- RhAuZn (space group P63/mmc): DFT-r2SCAN volume-normalised absorption cross-section of a small spherical particle in water over 400–700 nm 18 μm²/μm³, volume-normalised absorption cross-section of a small spherical particle in water over 700–1350 nm 3.7 μm²/μm³
- KCaI2Br (space group P1): DFT-r2SCAN lowest zone-center optical phonon frequency (negative if imaginary) 32.39 cm^-1, average electronic part of the relative permittivity 2.889, static refractive index n(0) averaged over directions 1.700
- Ba2Sr2Ca5 (space group C2/m): DFT-r2SCAN total magnetic moment per atom 0.00 μB/atom
- wurtzite AlN (space group P6_3mc), Ag_Al center: DFT-HSE06 (+/0) level relative to the valence band maximum 1.03 eV, (+/0) level's depth below the conduction band minimum 4.57 eV, (0/−) level relative to the valence band maximum 1.69 eV, (0/−) level's depth below the conduction band minimum 3.91 eV, (−/2−) level relative to the valence band maximum 2.49 eV, (−/2−) level's depth below the conduction band minimum 3.11 eV